Computed values

r2SCAN meta-GGA predicts that MgCr2O4 (Fd-3m, No. 227) has a cell volume V of 578.5 Å³ and a number of formula units Z of 8.

r2SCAN meta-GGA predicts that LiScW2O8 (P2) has a cell volume V of 136.1 Å³, a number of formula units Z of 1 and a volume per atom of 11.34 Å³.

PBEsol+D3 gives Cd3Zn2S3Te2 (I-4m2, No. 119) a cell volume V (20 atoms) of 511.9 Å³ and a volume per atom of 25.59 Å³.

PET-OMat-S+D3(BJ) (machine-learned potential) predicts that In4PAsSb2 (Pm, No. 6) has a cell volume V of 247.0 Å³, a number of formula units Z of 1 and a volume per atom of 30.88 Å³.